DFT results

monoclinic copper osmium chloride (CuOsCl₆) (C2/m, monoclinic) by r²SCAN+rVV10 → energy offset ΔE to the next same-spin valence band 0.38 eV
La2Rh3CuGa4 (P-4m2) by r2SCAN → real dielectric function ε1(633 nm) -2.9, imaginary permittivity ε″ at 633 nm 18
monoclinic Ge₅Te₆ (C2/m, monoclinic) by rVV10 → density of states within about 0.4 eV of the Fermi energy 0.528 states/eV per atom
monoclinic Nb₂AsP (Cm, monoclinic) by BEEF-vdW → atomic volume 17 A^3/atom
Pt2AlSn4 (R-3m) by r2SCAN → per-atom electron population of the occupied Sn(5p) states 2.5, DOS-weighted average of E − EF over occupied Sn 5p states -3.75 eV
rhombohedral Cs₃SbF₆ (R3, rhombohedral) by r2SCAN → r2SCAN Eg w/o SOC 5.04 eV
ZrGe/Si(100) stack by r²SCAN with HSE06 band edges → n-type Schottky barrier 0.32 eV, p-type Schottky barrier 0.79 eV
cubic potassium magnesium vanadium fluoride (K₄Mg₃VF₁₂) (Im3̄m, cubic) by r²SCAN+U → electron density-of-states effective mass 0.33 m0, Nc at 300 K 4.8e+18 per cm³, spacing of the two lowest conduction bands in the spin channel of the CBM 0.91 eV, ΔE from CBM to opposite-spin CBM 0.14 eV, hole density-of-states effective mass 47 m0, valence band effective density of states Nv at 300 K 8e+21 per cm³
monoclinic rubidium chromium oxide (Rb₂CrO₃) (C2/c, monoclinic) by r²SCAN+U → Cr local moment 1.59 μ_B
BaPb2Sb2 (R-3m) by r²SCAN+rVV10 → density of states at the Fermi level with spin-orbit coupling 0.017 per eV per atom
tetragonal Y-Mg-Rh-Ga compound Y₂MgRh₄Ga₃ (P4̄m2, tetragonal) by r2SCAN → yttrium 4d density of states at the Fermi energy per eV per yttrium atom 0.57, rhodium 4d density of states at the Fermi energy per eV per rhodium atom 0.34, gallium 4s density of states at the Fermi energy per eV per gallium atom 0.053, gallium 4p density of states at the Fermi energy per eV per gallium atom 0.43
tetragonal strontium copper indium sulfide (SrCu₂InS₄) (I4̄2m, tetragonal) by r2SCAN → magnitude of e²qQ/h at the Cu site 15.6 MHz, Cu NQR frequency ν_NQR (highest line) 7.78 MHz, electric field gradient (EFG) Vzz at indium nuclei -3.19 ×10²¹ V/m², EFG asymmetry parameter η at the In site 0.00, magnitude of e²qQ/h at the In site 59.5 MHz, In NQR frequency ν_NQR (highest line) 9.92 MHz
hexagonal Y₃Rh₉Si₂Sb₃ (P6̄2m, hexagonal) by r2SCAN → real dielectric function ε1(633 nm) 2.1, imaginary permittivity ε″ at 633 nm 19
monoclinic CsH₂PO₃ (cesium dihydrogen phosphite) (P2₁/c, monoclinic) by r2SCAN → constant-volume specific heat (Cv, 298 K) 0.467 J/(g K)
orthorhombic Ag₂GeO₃ (silver metagermanate) (P2₁2₁2₁, orthorhombic), vanadium substituting for Ge by DD-RSH-CAM → donor level (0/+1) above Ev 2.02 eV, donor level (0/+1) below Ec 0.09 eV
monoclinic palladium rhodium telluride (PdRh₂Te₄) (C2/m, monoclinic) by r2SCAN → per-atom electron population of the occupied Te(5p) states 4.1, DOS-weighted average of E − EF over occupied Te 5p states -3.77 eV